Computed values

Nb4V2Si5 [Ibam], (011) facet, terminated by NbVSi over Nb by r2SCAN → scalar surface stress ½ Tr f (positive if tensile) 2.4 N/m
Sr2LaMg9 [R-3m], (10-11) surface, ending in half a plane of La over Mg by r2SCAN → scalar surface stress ½ Tr f (positive if tensile) 0.4 N/m
DyScSb [P4/nmm], (001) facet, terminated by Dy over Sb by r2SCAN+rVV10 → scalar surface stress ½ Tr f (positive if tensile) 0.3 N/m
SrZnAsF [P4/nmm], (101) facet, terminated by Sr over ZnF by r2SCAN → scalar surface stress ½ Tr f (positive if tensile) 0.2 N/m
Ti8GeSi7 [P-1], (001) facet, terminated by Ti4GeSi3 over Ti4Si4 by r2SCAN → scalar surface stress ½ Tr f (positive if tensile) 1.4 N/m
SbAsSe3 [P21/m], (113) surface, ending in Se over SbAsSe, Se and Se by r2SCAN+rVV10 → scalar surface stress ½ Tr f (positive if tensile) -0.1 N/m
Al2IrO6 [P42/mnm], (100) facet, terminated by 3 O over Al2Ir by r2SCAN → scalar surface stress ½ Tr f (positive if tensile) 1.1 N/m
TbMo6S8 [R-3], (10-11) facet, terminated by a half layer of Tb over S by r2SCAN → scalar surface stress ½ Tr f (positive if tensile) -2.3 N/m
SmRu2B2 [Fddd], (010) facet, terminated by B over SmRu2 by r2SCAN → scalar surface stress ½ Tr f (positive if tensile) 2.9 N/m
BaBi2Se4 [Cmcm], (130) facet, terminated by BaSe over 2 Se by r2SCAN+rVV10 → scalar surface stress ½ Tr f (positive if tensile) 0.1 N/m
SrCr2As2 [I4/mmm], (101) facet, terminated by As over Cr by r2SCAN → scalar surface stress ½ Tr f (positive if tensile) 0.3 N/m
CdZnSe2 [Pnma], (001) facet, terminated by Se over Cd by r2SCAN+rVV10 → scalar surface stress ½ Tr f (positive if tensile) -0.4 N/m
Al6Ge5 [R-3c], (0001) surface, ending in Ge over 3 Al by r2SCAN → scalar surface stress ½ Tr f (positive if tensile) -0.3 N/m
BaLa2S4 [Pnma], (001) facet, terminated by S over S and Ba by r2SCAN+rVV10 → scalar surface stress ½ Tr f (positive if tensile) 0.1 N/m
YSc2Mg6 [P6/mmm], (11-20) surface, ending in Mg (out of 3 Mg) over 2 Mg (out of 3 Mg) and YSc2 by r2SCAN → scalar surface stress ½ Tr f (positive if tensile) 0.6 N/m
Zn2OSe [I-42d], (102) facet, terminated by Zn over Zn2O2Se2 by r2SCAN → scalar surface stress ½ Tr f (positive if tensile) 0.0 N/m